GFN1-xTB (tight binding) run on Ge2Si in P3m1 finished: unit-cell volume (6 atoms) = 141.2 Å³
HSE run on In8La2SrBa5 in I4/mmm, #139 finished: unit-cell volume = 1157 Å³, number of atoms in the cell = 32
r²SCAN run on K6O2Se in P-31m, #162 finished: unit-cell volume = 288.4 Å³, number of formula units Z = 1
r²SCAN run on Pt3Ca2Si in R-3m, #166 finished: unit-cell volume (hexagonal axes) = 322.4 Å³, number of formula units Z = 3
LDA run on La3P2Te in Immm, #71 finished: unit-cell volume = 339.6 Å³, number of formula units Z = 2
GGA-PBEsol run on Ni3RuGeSi3 in R3, #146 finished: unit-cell volume (hexagonal axes, Z = 3) = 284.3 Å³
HSE run on omega-Nb in P6/mmm finished: unit-cell volume = 54.71 Å³, number of atoms in the cell = 3
r²SCAN run on Hg2Ni3S2 in R-3m, #166 finished: unit-cell volume (hexagonal axes, 21 atoms) = 348.4 Å³, volume per atom = 16.59 Å³